DFT results

With r²SCAN+rVV10, we obtain for Ca2InSbAs in P21/m an Im ε_inter at ħω = 3 eV of 11 and an Im ε_inter at ħω = 5 eV of 8.1.
Calculations on monoclinic MgInSi in #11 with r2SCAN yield an Im ε_inter at ħω = 0.5 eV of 34, an Im ε_inter at ħω = 0.75 eV of 38, an Im ε_inter at ħω = 1 eV of 39, an Im ε_inter at ħω = 1.25 eV of 26, an Im ε_inter at ħω = 1.5 eV of 21 and an Im ε_inter at ħω = 2 eV of 21.
Calculations on rhombohedral Mg2Cu3Zn in #166 with r2SCAN yield an Im ε_inter at ħω = 0.5 eV of 59, an Im ε_inter at ħω = 0.75 eV of 38, an Im ε_inter at ħω = 1 eV of 19, an Im ε_inter at ħω = 1.25 eV of 22, an Im ε_inter at ħω = 1.5 eV of 20 and an Im ε_inter at ħω = 2 eV of 10.
With r2SCAN, we obtain for orthorhombic MgPd2Zn5 in #55 an Im ε_inter at ħω = 3 eV of 8.4 and an Im ε_inter at ħω = 5 eV of 5.7.
With r2SCAN, we obtain for cubic Zr6Zn23 in #225 an Im ε_inter at ħω = 0.5 eV of 60, an Im ε_inter at ħω = 0.75 eV of 33, an Im ε_inter at ħω = 1 eV of 40, an Im ε_inter at ħω = 1.25 eV of 50, an Im ε_inter at ħω = 1.5 eV of 31 and an Im ε_inter at ħω = 2 eV of 26.
With r²SCAN+rVV10, we obtain for Ni5SbTe2 in I4/mmm an Im ε_inter at ħω = 3 eV of 6.5 and an Im ε_inter at ħω = 5 eV of 6.9.
With r2SCAN, we obtain for tetragonal Sc3MgPt4 in #123 an Im ε_inter at ħω = 3 eV of 5.0 and an Im ε_inter at ħω = 5 eV of 14.
With r2SCAN, we obtain for hexagonal YPtCu in #187 an Im ε_inter at ħω = 3 eV of 14 and an Im ε_inter at ħω = 5 eV of 7.2.
Calculations on tetragonal Li4CdAl3 in #115 with r2SCAN yield an Im ε_inter at ħω = 0.5 eV of 38, an Im ε_inter at ħω = 0.75 eV of 25, an Im ε_inter at ħω = 1 eV of 7.9, an Im ε_inter at ħω = 1.25 eV of 4.0, an Im ε_inter at ħω = 1.5 eV of 4.1 and an Im ε_inter at ħω = 2 eV of 22.
Calculations on tetragonal HfPt6Zn in #123 with r2SCAN yield an Im ε_inter at ħω = 0.5 eV of 17, an Im ε_inter at ħω = 0.75 eV of 29, an Im ε_inter at ħω = 1 eV of 33, an Im ε_inter at ħω = 1.25 eV of 38, an Im ε_inter at ħω = 1.5 eV of 28 and an Im ε_inter at ħω = 2 eV of 29.
With r2SCAN, we obtain for tetragonal Ag3Au4 in #139 an Im ε_inter at ħω = 3 eV of 6.0 and an Im ε_inter at ħω = 5 eV of 4.1.
Calculations on orthorhombic Mg5InGa2 in #44 with r2SCAN yield an Im ε_inter at ħω = 0.5 eV of 118, an Im ε_inter at ħω = 0.75 eV of 57, an Im ε_inter at ħω = 1 eV of 58, an Im ε_inter at ħω = 1.25 eV of 48, an Im ε_inter at ħω = 1.5 eV of 37 and an Im ε_inter at ħω = 2 eV of 25.
Calculations on orthorhombic Pt3SnBi2 in #63 with r2SCAN yield an Im ε_inter at ħω = 3 eV of 9.9 and an Im ε_inter at ħω = 5 eV of 7.3.
With r²SCAN+rVV10, we obtain for Sn5AsTe4 in I4 an Im ε_inter at ħω = 3 eV of 16 and an Im ε_inter at ħω = 5 eV of 3.1.
Calculations on orthorhombic Mg3Ag5 in #65 with r2SCAN yield an Im ε_inter at ħω = 3 eV of 4.5 and an Im ε_inter at ħω = 5 eV of 3.0.
Calculations on orthorhombic ScMg2Pt in #63 with r2SCAN yield an Im ε_inter at ħω = 0.5 eV of 85, an Im ε_inter at ħω = 0.75 eV of 49, an Im ε_inter at ħω = 1 eV of 29, an Im ε_inter at ħω = 1.25 eV of 23, an Im ε_inter at ħω = 1.5 eV of 21 and an Im ε_inter at ħω = 2 eV of 15.